Computed values

Compound, Symmetry, System, Functional, Remark, Result
Ga2Se5, "C2/m, #12", n-type carriers, r2SCAN + SOC, -, (PF/τ)_max (300 K) 6.7 ×10¹⁰ W/(m K² s); (PF/τ)_max (600 K) 21 ×10¹⁰ W/(m K² s); (PF/τ)_max (900 K) 35 ×10¹⁰ W/(m K² s)
BaSb2B2O7, "R32, #155", n-type carriers, r2SCAN + SOC, -, (PF/τ)_max (300 K) 16 ×10¹⁰ W/(m K² s); (PF/τ)_max (600 K) 31 ×10¹⁰ W/(m K² s); (PF/τ)_max (900 K) 45 ×10¹⁰ W/(m K² s)
Cu2GaAlSe4, I-4, holes, HSE06 + SOC, -, (PF/τ)_max (300 K) 11 ×10¹⁰ W/(m K² s); (PF/τ)_max (600 K) 37 ×10¹⁰ W/(m K² s); (PF/τ)_max (900 K) 65 ×10¹⁰ W/(m K² s)
YAgC2O6, "C2/c, #15", free holes, r2SCAN + SOC, "The holes are so heavy that they may hop rather than move in bands, which the calculation assumes", (PF/τ)_max (300 K) 5.1 ×10¹⁰ W/(m K² s); (PF/τ)_max (600 K) 4.3 ×10¹⁰ W/(m K² s); (PF/τ)_max (900 K) 3.4 ×10¹⁰ W/(m K² s)
InAgSeS, "Cc, #9", n-type carriers, r2SCAN + SOC, "The undoped crystal's own electrons and holes change the coefficient by 10 μV/K or more up to 10¹⁸ per cm³ at 900 K, and the second set's often at heavier doping and lower temperature too. Those values hang on the gap, and on giving electrons and holes the same relaxation time. r2SCAN usually makes a gap too narrow. HSE06 gives these bands a gap of 1.22 eV", (PF/τ)_max (300 K) 1.2 ×10¹⁰ W/(m K² s); (PF/τ)_max (600 K) 3.4 ×10¹⁰ W/(m K² s); (PF/τ)_max (900 K) 6.3 ×10¹⁰ W/(m K² s)
ZnLa2BaS5, "I4/mcm, #140", free holes, HSE06 + SOC, -, peak τ-scaled power factor σS²/τ at 300 K under the constraint abs(S) ≥ 100 μV K⁻¹ 8.7 ×10¹⁰ W/(m K² s)
sodium indium tungstate (NaInW2O8), "P2/c, #13", free holes, HSE06 + SOC, -, (PF/τ)_max (300 K) 11 ×10¹⁰ W/(m K² s)
PtNa2O3, "Fddd, #70", free holes, HSE06 + SOC, -, (PF/τ)_max (300 K) 12 ×10¹⁰ W/(m K² s); (PF/τ)_max (600 K) 15 ×10¹⁰ W/(m K² s); (PF/τ)_max (900 K) 14 ×10¹⁰ W/(m K² s)
Zn4OS3, "P-43m, #215", n-type carriers, r2SCAN + SOC, -, peak τ-scaled power factor σS²/τ at 600 K under the constraint abs(S) ≥ 100 μV K⁻¹ 4.9 ×10¹⁰ W/(m K² s); peak τ-scaled power factor σS²/τ at 900 K under the constraint abs(S) ≥ 100 μV K⁻¹ 9.8 ×10¹⁰ W/(m K² s)
B20 RuGe, "P213, #198", free holes, r2SCAN + SOC, "The undoped crystal's own electrons and holes change the coefficient by 10 μV/K or more up to 10²⁰ per cm³ at 300 K, up to 10²¹ at 600 K and up to 10²¹ at 900 K, and the second set's often at heavier doping and lower temperature too. Those values, of which some even have their sign reversed, hang on the gap, and on giving electrons and holes the same relaxation time. HSE06 gives these bands a gap of 0.52 eV", (PF/τ)_max (300 K) 17 ×10¹⁰ W/(m K² s); (PF/τ)_max (600 K) 23 ×10¹⁰ W/(m K² s); (PF/τ)_max (900 K) 12 ×10¹⁰ W/(m K² s)
Ruddlesden–Popper Ti2Nd2O5S2, -, n-type carriers, r2SCAN + SOC, "The undoped crystal's own electrons and holes change the coefficient by 10 μV/K or more up to 10¹⁸ per cm³ at 900 K, and the second set's often at heavier doping and lower temperature too. Those values hang on the gap, and on giving electrons and holes the same relaxation time. r2SCAN usually makes a gap too narrow. In the DFT code and without spin-orbit coupling, HSE06 gives these bands a gap of 2.02 eV", (PF/τ)_max (300 K) 9.5 ×10¹⁰ W/(m K² s); (PF/τ)_max (600 K) 18 ×10¹⁰ W/(m K² s); (PF/τ)_max (900 K) 26 ×10¹⁰ W/(m K² s)
SnPb7Te8, "Fm-3m, #225", free holes, HSE06 + SOC, -, (PF/τ)_max (300 K) 54 ×10¹⁰ W/(m K² s); (PF/τ)_max (600 K) 90 ×10¹⁰ W/(m K² s); (PF/τ)_max (900 K) 110 ×10¹⁰ W/(m K² s)
ordered In0.25Ga0.75N, "Cm, #8", n-type carriers, HSE06 + SOC, -, (PF/τ)_max (300 K) 1.7 ×10¹⁰ W/(m K² s); (PF/τ)_max (600 K) 4.6 ×10¹⁰ W/(m K² s); (PF/τ)_max (900 K) 8.2 ×10¹⁰ W/(m K² s)
Sm2O2Se, P-3m1, holes, HSE06 hybrid DFT, -, (PF/τ)_max (300 K) 13 ×10¹⁰ W/(m K² s); (PF/τ)_max (600 K) 30 ×10¹⁰ W/(m K² s); (PF/τ)_max (900 K) 45 ×10¹⁰ W/(m K² s)
zinc tin arsenide (ZnSnAs2), "P-4m2, #115", free holes, HSE06 + SOC, -, peak τ-scaled power factor σS²/τ at 300 K under the constraint abs(S) ≥ 100 μV K⁻¹ 5.5 ×10¹⁰ W/(m K² s); peak τ-scaled power factor σS²/τ at 600 K under the constraint abs(S) ≥ 100 μV K⁻¹ 24 ×10¹⁰ W/(m K² s); peak τ-scaled power factor σS²/τ at 900 K under the constraint abs(S) ≥ 100 μV K⁻¹ 52 ×10¹⁰ W/(m K² s)
Sr2CaSe3, P-3m1, electrons, r2SCAN + SOC, -, (PF/τ)_max (300 K) 10 ×10¹⁰ W/(m K² s); (PF/τ)_max (600 K) 29 ×10¹⁰ W/(m K² s); (PF/τ)_max (900 K) 52 ×10¹⁰ W/(m K² s)
rubidium hypophosphite (RbH2PO2), "Pnma, #62", free holes, r2SCAN + SOC, "The holes are so heavy that they may hop rather than move in bands, which the calculation assumes", (PF/τ)_max (300 K) 14 ×10¹⁰ W/(m K² s); (PF/τ)_max (600 K) 14 ×10¹⁰ W/(m K² s); (PF/τ)_max (900 K) 13 ×10¹⁰ W/(m K² s)
In3AlAs4, P-43m, holes, HSE06 + SOC, -, (PF/τ)_max (300 K) 8.0 ×10¹⁰ W/(m K² s); (PF/τ)_max (600 K) 30 ×10¹⁰ W/(m K² s); (PF/τ)_max (900 K) 61 ×10¹⁰ W/(m K² s)
cadmium oxide (CdO), "P63mc, #186", n-type carriers, HSE06 + SOC, -, (PF/τ)_max (300 K) 1.6 ×10¹⁰ W/(m K² s); (PF/τ)_max (600 K) 4.3 ×10¹⁰ W/(m K² s); (PF/τ)_max (900 K) 7.9 ×10¹⁰ W/(m K² s)
Cu2InGaS4, I-42m, electrons, r2SCAN + SOC, "The undoped crystal's own electrons and holes change the coefficient by 10 μV/K or more up to 10¹⁸ per cm³ at 900 K, and the second set's often at heavier doping and lower temperature too. Those values hang on the gap, and on giving electrons and holes the same relaxation time. r2SCAN usually makes a gap too narrow. HSE06 gives these bands a gap of 1.42 eV", (PF/τ)_max (300 K) 1.4 ×10¹⁰ W/(m K² s); (PF/τ)_max (600 K) 5.5 ×10¹⁰ W/(m K² s); (PF/τ)_max (900 K) 14 ×10¹⁰ W/(m K² s)
GaZn3AgS5, "P1, #1", n-type carriers, r2SCAN + SOC, -, (PF/τ)_max (300 K) 1.8 ×10¹⁰ W/(m K² s); (PF/τ)_max (600 K) 4.9 ×10¹⁰ W/(m K² s); (PF/τ)_max (900 K) 8.6 ×10¹⁰ W/(m K² s)
Ba3Ti3O12B2, "P-62m, #189", free holes, r2SCAN + SOC, "The holes are so heavy that they may hop rather than move in bands, which the calculation assumes", (PF/τ)_max (300 K) 15 ×10¹⁰ W/(m K² s); (PF/τ)_max (600 K) 25 ×10¹⁰ W/(m K² s); (PF/τ)_max (900 K) 31 ×10¹⁰ W/(m K² s)
potassium aluminum carbonate hydroxide (KAl(CO3)(OH)2), "Cmcm, #63", n-type carriers, HSE06 + SOC, -, peak τ-scaled power factor σS²/τ at 300 K under the constraint abs(S) ≥ 100 μV K⁻¹ 3.1 ×10¹⁰ W/(m K² s); peak τ-scaled power factor σS²/τ at 600 K under the constraint abs(S) ≥ 100 μV K⁻¹ 9.6 ×10¹⁰ W/(m K² s)
Ca3AsBr3, Pm-3m, electrons, r2SCAN + SOC, -, (PF/τ)_max (300 K) 11 ×10¹⁰ W/(m K² s); (PF/τ)_max (600 K) 33 ×10¹⁰ W/(m K² s); (PF/τ)_max (900 K) 59 ×10¹⁰ W/(m K² s)